Simulation summary

Compound, Symmetry, System, Method, Remark, Result
CaH2P4O12, No. 14, -, r²SCAN, -, rms displacement along one axis at 0 K (Ca) 0.049 Å; rms displacement along one axis at 0 K (H) 0.127 Å; rms displacement along one axis at 0 K (P) 0.046 Å; rms displacement along one axis at 0 K (O) 0.065 Å
BiGeTe3, No. 162, -, r²SCAN+rVV10, -, percent change of axes for 1 percent of volume (a) 0.15; percent change of axes for 1 percent of volume (c) 0.69
Cu3Au, No. 194, -, r²SCAN, -, plasma frequency 7.67 eV; rms Fermi velocity 9.71 ×10⁵ m/s; resistivity times mean free path 8.59 ×10⁻¹⁶ Ω m²; lowest plasma frequency 7.22 eV; highest plasma frequency 8.50 eV; resistivity times mean free path along best axis 7.66 ×10⁻¹⁶ Ω m²
ordered Ga0.875Al0.125P, No. 216, -, r²SCAN with spin–orbit coupling, -, undoped conductivity over relaxation time (900 K) 0.00018 ×10¹⁸ per Ω m s
Sc3Ag4, I4/mmm, -, r²SCAN, "metallic, and in good metals electrons carry most of the heat", bulk over shear modulus 2.15; longitudinal sound speed 4.54 km/s; transverse sound speed 2.44 km/s; mean sound speed 2.72 km/s; Debye temperature 301 K; minimum lattice thermal conductivity 0.72 W/(m K)
HfRh2Zn, No. 123, -, GGA-PBEsol, -, "resistivity times mean free path, ρλ (in the basal plane) 39.19 10⁻¹⁶ Ω m²; resistivity times mean free path, ρλ (along c) 31.89 10⁻¹⁶ Ω m²; Poisson's ratio (Hill average) 0.314; longitudinal speed of sound in a polycrystal 5.024 km/s; transverse speed of sound in a polycrystal 2.617 km/s; elastic Debye temperature 355.2 K"
AgSO3, P21/c, -, r²SCAN, -, static permittivity 6.5
GaCr(BO3)2, No. 148, -, r²SCAN+U, -, energy of formation -2.49 eV per atom
Mn3FeO8, No. 186, -, r²SCAN+U, without LO-TO splitting, top optical phonon 712 cm⁻¹
Ru(0001) on LaAlO3(10−10) (rhombohedral perovskite structure), -, -, r²SCAN+rVV10, this method failed a lab check: a work of adhesion's change between two substrates, work of separation 1.15 J/m²; work of adhesion (at most twice the metal's surface energy) 1.15 J/m²; contact angle 130 degrees
Zn2GeSe4, No. 121, -, r²SCAN, -, electron Frohlich coupling 0.477; electron polaron binding 13 meV; electron polaron mass 0.24 m_e; mean longitudinal polar phonon 27 meV
AlTiSe3, No. 36, -, HSE06+D3, -, volume 22.4 Å³ per atom
Mo8P5 (0 0 1) surface, No. 6, "terminated by P over Mo and, on the other side, terminated by Mo over MoP", r²SCAN, -, mean surface energy 2.01 J/m²; mean tensile surface stress averaged over directions 1.8 N/m
Y3SbSe2, No. 164, -, r²SCAN+rVV10, -, absorption of a small sphere in water (400 to 700 nm) 19 μm²/μm³; absorption of a small sphere in water (700 to 1350 nm) 20 μm²/μm³
gadolinium fluorosulfide, No. 129, -, r²SCAN, -, largest atomic moment 6.92 μB; magnetisation 0.00 T; lead of parallel spins over the best other order -1 meV per magnetic atom
LaMnF5, C2/c, -, r²SCAN+U, -, bulk modulus 78 GPa
HfZrZn2In, No. 38, -, r²SCAN, -, states at the Fermi level 0.41 per eV per atom
K2BaThTe4, No. 10, -, r²SCAN+rVV10, -, energy above hull 26 meV/atom; cohesive energy 4.16 eV/atom; density 4.97 g/cm³; formation energy with spin-orbit coupling -1.601 eV/atom
Cs3LiU2Te6, C2/m, -, r²SCAN+rVV10, -, magnetisation 0.099 T; spin polarisation at Fermi level 100 %
GdPtBi, F-43m, -, r²SCAN+rVV10, -, "sizes of spin moments (with spin-orbit coupling, Gd) 7.02 μB"
Cs2LiAgF4, No. 82, -, r²SCAN, -, energy above hull 73 meV/atom; cohesive energy 3.62 eV/atom; density 4.89 g/cm³
LaCuTe2, No. 51, -, MACE-MPA-0 (machine-learned potential), -, lowest optical phonon at the zone centre (negative if imaginary) -41.46 cm⁻¹
SrSn3Te4, No. 123, -, r²SCAN+rVV10 shifted to the HSE06 gap, -, refractive index at long wavelengths 5.24; electronic permittivity 27.5; refractive index at 589 nm 3.27; birefringence at long wavelengths 0.890; birefringence at 589 nm 1.237; onset of direct absorption at 1 per μm 0.69 eV
In2GeS, I-42d, -, revPBE0, -, theoretical band gap 1.18 eV